Task: estimate the MACE-MPA-0 (machine-learned potential) result for Mg3Zn2Se5 (C2/m).
Answer: formation enthalpy -0.91 eV per atom

Q: What does r2SCAN meta-GGA give for Sr₂HgOsO₆ (R3)?
A: The magnetic moment per atom is 0.00 Bohr magnetons per atom.

Task: estimate the r2SCAN meta-GGA result for Sc₇Pd₂Te₂ (Imm2).
Answer: N(EF) 0.83 per eV per atom

Q: What does MACE-MPA-0 (machine-learned potential) give for Ca₄CoSe₅ (R3̄m)?
A: The atomic volume is 24.3 Å3/atom.

Task: estimate the r2SCAN meta-GGA result for Mo₂N₃ (Cm).
Answer: real part ε1 of the complex permittivity for 633 nm light 18 and imaginary permittivity ε″ at 633 nm 15

Q: What does r2SCAN meta-GGA give for Ti₃TaC₂ (R3̄m)?
A: The reflectance (λ = 450 nm) is 43 %, the reflectance (λ = 550 nm) is 48 %, the reflectance (λ = 633 nm) is 52 % and the reflectance (λ = 650 nm) is 52 %.

Task: estimate the r2SCAN meta-GGA result for SrCaAu₂P₂ (P3̄m1).
Answer: compression modulus 74 GPa

Task: estimate the r²SCAN+U result for Cr₂F₇ (Imma).
Answer: compression modulus 35 GPa

Task: estimate the r2SCAN meta-GGA result for the (0001) surface of PbSb2O6-type SrSb2O6 (P-31m).
Answer: surface energy γ 0.92 J m⁻²

Q: What does HSE06 hybrid DFT give for interstitial oxygen (Oᵢ) in non-crystalline La₁₈.₁₈Hf₁₈.₁₈O₆₃.₆₄ (remark: this method missed its lab check; a learned potential made the glass)?
A: The SD of vertical charge transition level from E_VBM across defect sites (q: +1 → 0) is 0.30 eV and the SD of vertical charge transition level from E_VBM across defect sites (q: -1 → -2) is 0.51 eV.

Q: What does HSE06 hybrid DFT give for a nitrogen substitutional on oxygen (N_O) in Ca₂Ta₂O₇ (C2/m) (multiplicity 2, Wyckoff letter c, fractional position 0, 0, 0.5) (remark: further charges may be stable)?
A: The (2+/3+) charge transition level above the VBM is 0.01 eV, the (2+/3+) charge transition level below the CBM is 6.24 eV, the (0/2+) charge transition level above the VBM is 1.84 eV, the (0/2+) charge transition level below the CBM is 4.41 eV, the (1-/0) charge transition level above the VBM is 2.31 eV and the (1-/0) charge transition level below the CBM is 3.94 eV.

Q: What does r²SCAN+rVV10 give for Ta₂PdSe₂S₄ (C2/m)?
A: The first moment of the normalized palladium partial phonon density of states is 146 cm-1, the first moment of the normalized tantalum partial phonon density of states is 142 cm-1, the first moment of the normalized selenium partial phonon density of states is 168 cm-1 and the first moment of the normalized sulfur partial phonon density of states is 286 cm-1.

Q: What does PBE0 give for a vacancy on the zirconium sublattice neighboring a tantalum substitutional on zirconium (V_Zr–Ta_Zr) in monoclinic ZrO₂ (remark: v_Zr can rearrange into a lower defect)?
A: The pairing energy (energy released on pairing) for (Ta_Zr–V_Zr)³⁻ formed from Ta_Zr¹⁺ + V_Zr⁴⁻ is 1.04 eV.

Q: What does r2SCAN meta-GGA give for TaTcSi (P6̄2m)?
A: The average net Bader charge per Ta atom is 1.23 e, the average net Bader charge per Tc atom is -0.60 e and the average net Bader charge per Si atom is -0.63 e.

Task: estimate the r2SCAN meta-GGA result for Na2ZnGe2S6 (Cc).
Answer: highest polar longitudinal optical phonon frequency 443 cm-1

Task: estimate the optB86b-vdW result for YCoAl2 (Cmcm).
Answer: DOS within ~0.2 eV of EF 0.777 states/eV per atom